Calculated properties

formula	symmetry	system	method	remark	result
Ba2InO3F	P4/nmm	F vacancy	HSE06	further charges may be stable	charge-state transition level (+1/0) referenced to the VBM 2.72 eV; charge-state transition level (+1/0) under the CBM 0.90 eV; charge-state transition level (0/-1) referenced to the VBM 3.26 eV; charge-state transition level (0/-1) under the CBM 0.36 eV
orthorhombic NaAlO2	No. 33	-	r2SCAN	-	averaged Na self-IFC 64 N/m; averaged Al self-IFC 465 N/m; averaged O self-IFC 270 N/m
tetragonal Ti8Ir	No. 139	-	PBEsol	-	cell volume per atom 15.9 Å3/atom
monoclinic Ge3AsP2	No. 12	-	r²SCAN+rVV10	-	4s-projected electron count per Ge site in the occupied bands 1.3; occupied Ge 4s band center relative to the valence band maximum -9.69 eV; 4p-projected electron count per Ge site in the occupied bands 2.5; 4s-projected electron count per As site in the occupied bands 1.7; occupied As 4s band center relative to the valence band maximum -10.72 eV; 4p-projected electron count per As site in the occupied bands 3.4
Ag3Cl2F	I4/mmm	-	HSE06	-	calculated minimum direct band gap 3.75 eV
cubic Nb2MnFe	No. 225	-	r2SCAN	-	optical dielectric constant (real part, 633 nm) 6.6; optical dielectric constant (imaginary part, 633 nm) 39
triclinic Li2CeMoF8	No. 2	-	HSE06	-	calculated Eg 4.46 eV
monoclinic NiNb2O6	No. 12	-	r²SCAN+U	-	energy separation to the next valence band of the same spin 0.25 eV